{"formula": "2H-tungsten disulfide", "sg": "P6_3/mmc, hexagonal", "case": "Re substitutional on W complexed with a W vacancy defect (Re_W–Vac_W)", "xc": "HSE06", "remark": "the donor level of Re_W is probably too deep", "binding energy (positive if they attract) (Fermi level at the valence band's top) [eV]": 0.28, "binding energy (positive if they attract) (Fermi level at mid-gap) [eV]": 1.15, "binding energy (positive if they attract) (between neutral defects) [eV]": 1.34}
{"formula": "zircon-type hafnium silicate", "case": "N substitutional on O complexed with an Y substitutional on Hf (N_O–Y_Hf)", "xc": "PBE0", "binding energy (positive if they attract) (N_O(+1) + Y_Hf(-1) → N_O–Y_Hf(0)) [eV]": 0.45, "binding energy (positive if they attract) (N_O(0) + Y_Hf(-1) → N_O–Y_Hf(-1)) [eV]": -0.18, "binding energy (positive if they attract) (N_O(-1) + Y_Hf(-1) → N_O–Y_Hf(-2)) [eV]": -0.70}
{"formula": "baddeleyite (zirconia)", "case": "La substitutional on Zr complexed with a Sr substitutional on Zr (La_Zr–Sr_Zr)", "xc": "HSE06", "remark": "the host may rearrange around La_Zr–Sr_Zr(0); the host may rearrange around Sr_Zr(0)", "binding energy (positive if they attract) (between neutral defects) [eV]": 0.80}
{"formula": "alpha-alumina", "case": "C substitutional on Al complexed with a N substitutional on O (C_Al–N_O)", "xc": "r2SCAN", "remark": "the host may rearrange around C_Al(-2)", "binding energy (positive if they attract) (C_Al(-2) + N_O(-1) → C_Al–N_O(-3)) [eV]": 0.98}
{"formula": "monoclinic hafnium oxide", "case": "Y substitutional on Hf complexed with the F interstitial (Y_Hf–F_i)", "xc": "HSE06", "remark": "Y_Hf–F_i(+1) can rearrange into a lower defect; Y_Hf–F_i(+1) is lower with its parts further apart; the host may rearrange around Y_Hf–F_i(+1); a lower state of Y_Hf–F_i(+1) may be missing; Y_Hf–F_i can rearrange into a lower defect; F_i(+1) can rearrange into a lower defect; F_i can rearrange into a lower defect", "binding energy (positive if they attract) (Y_Hf(0) + F_i(+1) → Y_Hf–F_i(+1)) [eV]": 0.88}
{"formula": "alpha-quartz SiO2", "sg": "P3221", "case": "Hf on Si's site next to a vacancy of O", "xc": "r2SCAN", "binding energy (positive if they attract) (Hf_Si(0) + v_O(0) → Hf_Si–v_O(0)) [eV]": 0.05, "binding energy (positive if they attract) (Hf_Si(0) + v_O(-1) → Hf_Si–v_O(-1)) [eV]": 0.69}
{"formula": "rhombohedral LaAlO3", "sg": "R-3c", "case": "Sr on La's site next to a vacancy of Al", "xc": "HSE06", "remark": "a level of Sr_La–v_Al may be missing", "binding energy (positive if they attract) (Sr_La(-1) + v_Al(-3) → Sr_La–v_Al(-4)) [eV]": -0.39}
{"formula": "AlAs (aluminum arsenide)", "case": "C substitutional on As complexed with an Al vacancy defect (C_As–Vac_Al)", "xc": "HSE06", "remark": "C_As–v_Al(0) can rearrange into a lower defect; C_As–v_Al can rearrange into a lower defect; v_Al(+1) can rearrange into a lower defect; v_Al can rearrange into a lower defect", "binding energy (positive if they attract) (C_As(-1) + v_Al(+1) → C_As–v_Al(0)) [eV]": 0.03}
{"formula": "wurtzite AlN", "sg": "P63mc", "case": "C on N's site next to Ga on Al's site", "xc": "HSE06", "remark": "C_N–Ga_Al(+5) may not be converged; C_N(+5) may not be converged", "binding energy (positive if they attract) (Fermi level at the valence band's top) [eV]": 0.94}
{"formula": "bixbyite indium oxide", "sg": "Ia-3, cubic", "case": "Ga substitutional on In complexed with an In vacancy defect (Ga_In–Vac_In)", "xc": "HSE06", "remark": "the host may rearrange around Ga_In–v_In(+1); the host may rearrange around v_In(+1)", "binding energy (positive if they attract) (Ga_In(0) + v_In(+1) → Ga_In–v_In(+1)) [eV]": 0.42}
{"formula": "HfZrO4", "sg": "Pc", "case": "Y on Hf's site next to a vacancy of O, an ordered alloy", "xc": "HSE06", "binding energy (positive if they attract) (Y_Hf(-1) + v_O(+2) → Y_Hf–v_O(+1)) [eV]": 0.66, "binding energy (positive if they attract) (Y_Hf(-1) + v_O(+1) → Y_Hf–v_O(0)) [eV]": 0.52, "binding energy (positive if they attract) (Y_Hf(-1) + v_O(0) → Y_Hf–v_O(-1)) [eV]": 0.06, "binding energy (positive if they attract) (Y_Hf(-1) + v_O(-2) → Y_Hf–v_O(-3)) [eV]": -0.16}
{"formula": "monoclinic InGaZnO4 (IGZO)", "sg": "P2/m, monoclinic", "case": "Li substitutional on Zn complexed with a Sn substitutional on Ga (Li_Zn–Sn_Ga), an ordered alloy", "xc": "HSE06", "binding energy (positive if they attract) (Li_Zn(+1) + Sn_Ga(+1) → Li_Zn–Sn_Ga(+2)) [eV]": -0.09, "binding energy (positive if they attract) (Li_Zn(0) + Sn_Ga(+1) → Li_Zn–Sn_Ga(+1)) [eV]": 0.08, "binding energy (positive if they attract) (Li_Zn(-1) + Sn_Ga(+1) → Li_Zn–Sn_Ga(0)) [eV]": 0.49}
{"formula": "wurtzite ZnO", "sg": "P63mc", "case": "Ga on Zn's site next to In on Zn's site", "xc": "r2SCAN", "binding energy (positive if they attract) (Ga_Zn(+1) + In_Zn(+1) → Ga_Zn–In_Zn(+2)) [eV]": -0.47}
{"formula": "β-silicon nitride", "case": "C substitutional on N complexed with a Ge substitutional on Si (C_N–Ge_Si)", "xc": "HSE06", "remark": "some electrons of C_N–Ge_Si(-3) may be the host's own", "binding energy (positive if they attract) (C_N(-1) + Ge_Si(-2) → C_N–Ge_Si(-3)) [eV]": -1.01}
{"formula": "rutile GeO2", "sg": "P42/mnm", "case": "F on O's site next to interstitial H", "xc": "r2SCAN", "binding energy (positive if they attract) (F_O(+1) + H_i(+1) → F_O–H_i(+2)) [eV]": -0.29}
{"formula": "beta-Ga2O3", "sg": "C2/m", "case": "Al on Ga's site next to Si on Ga's site", "xc": "r2SCAN", "binding energy (positive if they attract) (Al_Ga(0) + Si_Ga(+1) → Al_Ga–Si_Ga(+1)) [eV]": 0.00}
{"formula": "ZnTe", "sg": "F-43m", "case": "N on Te's site next to P on Te's site", "xc": "HSE06", "binding energy (positive if they attract) (N_Te(-1) + P_Te(-1) → N_Te–P_Te(-2)) [eV]": -0.42}
{"formula": "Ge (germanium)", "case": "substitutional N atom complexed with a substitutional Sb atom (N_Ge–Sb_Ge)", "xc": "HSE06", "binding energy (positive if they attract) (Fermi level at the valence band's top) [eV]": 0.39, "binding energy (positive if they attract) (Fermi level at mid-gap) [eV]": 1.08, "binding energy (positive if they attract) (Fermi level at the conduction band's bottom) [eV]": 1.08, "binding energy (positive if they attract) (between neutral defects) [eV]": 1.45}
{"formula": "zinc-blende Si0.5Ge0.5", "case": "H interstitial complexed with the H interstitial (H_i–H_i), an ordered alloy", "xc": "HSE06", "binding energy (positive if they attract) (Fermi level at the valence band's top) [eV]": 0.91, "binding energy (positive if they attract) (Fermi level at mid-gap) [eV]": 1.79, "binding energy (positive if they attract) (Fermi level at the conduction band's bottom) [eV]": 0.69, "binding energy (positive if they attract) (between neutral defects) [eV]": 2.51}
{"formula": "hexagonal boron nitride", "case": "N vacancy defect complexed with the H interstitial (Vac_N–H_i)", "xc": "HSE06", "binding energy (positive if they attract) (v_N(+1) + H_i(+1) → v_N–H_i(+2)) [eV]": -0.04, "binding energy (positive if they attract) (v_N(+1) + H_i(-1) → v_N–H_i(0)) [eV]": 3.35, "binding energy (positive if they attract) (v_N(0) + H_i(-1) → v_N–H_i(-1)) [eV]": 1.78}
{"formula": "4H-SiC", "sg": "P63mc", "case": "As on Si's site next to C on Si's site", "xc": "r2SCAN", "binding energy (positive if they attract) (As_Si(+1) + C_Si(0) → As_Si–C_Si(+1)) [eV]": 0.12}
{"formula": "Si2N2O", "sg": "Cmc21", "case": "B on Si's site next to B on Si's site", "xc": "PBE0", "remark": "the host may rearrange around B_Si–B_Si(0)", "binding energy (positive if they attract) (B_Si(0) + B_Si(0) → B_Si–B_Si(0)) [eV]": 1.26}
{"formula": "GaSb (gallium antimonide)", "case": "Be substitutional on Ga complexed with Ga on the Sb site (Be_Ga–Ga_Sb)", "xc": "HSE06", "binding energy (positive if they attract) (Fermi level at mid-gap) [eV]": -0.30, "binding energy (positive if they attract) (Fermi level at the conduction band's bottom) [eV]": -0.90}
{"formula": "GaAs (gallium arsenide)", "case": "In substitutional on Ga complexed with a Te substitutional on As (In_Ga–Te_As)", "xc": "HSE06", "binding energy (positive if they attract) (Fermi level at the valence band's top) [eV]": -0.01, "binding energy (positive if they attract) (Fermi level at mid-gap) [eV]": -0.01, "binding energy (positive if they attract) (Fermi level at the conduction band's bottom) [eV]": -0.01, "binding energy (positive if they attract) (between neutral defects) [eV]": -0.01}